We ran DFT (r2SCAN) on Rb3Li2MgF9 (space group P-3m1) and found that its energy above the hull (EAH) is 79 meV per atom, its cohesion energy is 3.76 eV/atom, its DOS at E_F is 0.66 per eV per atom, its γ_band is 23.4 mJ/(mol K²) and its ρ_calc is 3.75 g/cc.

When Eu3(BO3)2 (space group C2/c) is calculated with DFT (r2SCAN), the Cv (T = 50 K) is 48 J/(mol K), the Cv (T = 100 K) is 106 J/(mol K), the Cv (T = 200 K) is 163 J/(mol K), the Cv (T = 298 K) is 194 J/(mol K), the Cv (T = 600 K) is 241 J/(mol K) and the Cv (T = 1000 K) is 261 J/(mol K).

We ran PBEsol+DMFT on tetragonal Ba3 Ni2 O12 Sb2 Sr1 (space group P-4m2, no. 115) (on the lattice of Ba3SrNi2Bi2O12) and found that its electronic heat capacity coefficient is 29.56 mJ/(mol K²).

We ran DFT (r2SCAN) on tetragonal C2 Pa1 (space group I4/mmm, no. 139) and found that its energy above the hull (EAH) is 17 meV per atom, its cohesion energy is 7.58 eV/atom, its DOS at E_F is 0.79 per eV per atom, its γ_band is 5.61 mJ/(mol K²), its ρ_calc is 10.58 g/cc and its formation enthalpy with spin-orbit coupling is -0.391 eV/atom.

When cubic Co1 Ru1 Sn1 Zn1 (space group F-43m, no. 216) is calculated with DFT (r2SCAN), the energy above the hull (EAH) is 127 meV per atom, the cohesion energy is 3.94 eV/atom, the DOS at E_F is 0.27 per eV per atom, the γ_band is 2.56 mJ/(mol K²), the ρ_calc is 9.99 g/cc and the formation enthalpy with spin-orbit coupling is -0.001 eV/atom.

When HfRuIrTl (space group F-43m) (on the lattice of HfRuIrAl) is calculated with PBEsol+DMFT, the electronic heat capacity coefficient is 1.060 mJ/(mol K²).

When tetragonal N3 Ta1 Ti2 (space group I4/mmm, no. 139) is calculated with DFT (PBEsol), the frequency of the lowest Γ-point optical mode (negative values denote imaginary frequencies) is 140.8 1/cm, the isotropically averaged linear thermal expansion coefficient (TEC) at room temperature is 6.936 ppm/K, the macroscopic Grüneisen parameter at room temperature is 2.018, the C_P(T = 300 K) is 116.94 J/(mol K) and the entropy (298.15 K) is 116.52 J/(mol K).

We ran DFT (r2SCAN) on orthorhombic Si3 V3 W2 (space group Ibam, no. 72) and found that its energy above the hull (EAH) is 0.0 meV per atom, its cohesion energy is 5.98 eV/atom, its DOS at E_F is 0.65 per eV per atom, its γ_band is 12.32 mJ/(mol K²), its ρ_calc is 9.38 g/cc and its formation enthalpy with spin-orbit coupling is -0.473 eV/atom.